CaPbS2 (R-3m) by DFT (r2SCAN) -> calculated energy band gap 2.1 eV
Si5N2S2Cl10 (P1) by r2SCAN+D4 -> calculated energy band gap 4.9 eV
CABB double perovskite, at a pressure of 3 GPa by DFT-PBEsol -> calculated energy band gap 0.9 eV [expt.: Cs2AgBiBr6 (double perovskite, Fm-3m) at ambient pressure: band gap 1.95 eV]
AuIn3 (C2/m), biaxial ε∥ = -0.75%, (001) plane by PW91 -> calculated energy band gap 0.0 eV
wurtzite MgSe (P63mc) by r2SCAN+rVV10 -> calculated energy band gap 3.3 eV [expt.: MgSe (zinc blende, F-43m): band gap 4.05 eV (300 K)]
marcasite-type osmium diphosphide by GW (G0W0@PBEsol) -> calculated energy band gap 1.0 eV [expt.: optical gap 1.2 eV (ceramic, 298 K, diffuse reflectance)]
cubic antiperovskite Ca3SbN by DD-r2SCANH with spin-orbit coupling -> calculated energy band gap 1.2 eV
CsCl-type CuSc by optB88-vdW -> calculated energy band gap 0.0 eV [expt.: band gap 0 eV (CsCl type, a metal, no gap)]
KCuTe (P6_3/mmc) by DD-r2SCANH with spin-orbit coupling -> calculated energy band gap 1.9 eV
ordered Cs0.875Rb0.125PF6 (R-3) by r2SCAN0 -> calculated energy band gap 11.5 eV
K3As (potassium arsenide) (R3m) by hybrid DFT (HSE06) -> calculated energy band gap 0.1 eV
TmInF6 (P-6) by DFT (r2SCAN) (remark: 4f levels left out) -> calculated energy band gap 5.7 eV
NiFe2SnS6 (P-3m1) by hybrid DFT (HSE06) -> calculated energy band gap 1.1 eV
ordered Cs1.5Na1.5Sb (P-4m2) by hybrid DFT (HSE06) -> calculated energy band gap 0.8 eV
FeCoSi (P-3m1) by DFT-PBE -> calculated energy band gap 0.0 eV
K2Te3 (potassium tritelluride) (Pnma) by DFT (r2SCAN) -> calculated energy band gap 0.8 eV
AlO(OH) (aluminium oxyhydroxide) (Pmn2_1) by r2SCAN+U -> calculated energy band gap 6.9 eV
AlB2N2P (P3m1), biaxial ε∥ = -1.5%, (0001) plane by DFT (r2SCAN) -> calculated energy band gap 0.0 eV
Rb2Mn3SnAs4 (Cm) by hybrid DFT (HSE06) -> calculated energy band gap 0.7 eV
AgI (silver(I) iodide) (F-43m) by DFT-PBEsol -> calculated energy band gap 1.2 eV [expt.: band gap 2.8 eV (zincblende)]
SrMg5As4 (P2/m) by r2SCAN+rVV10 -> calculated energy band gap 1.5 eV
CeRuRh (Imma) by DFT (r2SCAN) -> calculated energy band gap 0.0 eV
BiCl3 (bismuth trichloride) (Pnma) by DFT-PBE -> calculated energy band gap 3.4 eV
CsGaF4 (I4_1/amd) by hybrid DFT (HSE06) -> calculated energy band gap 8.2 eV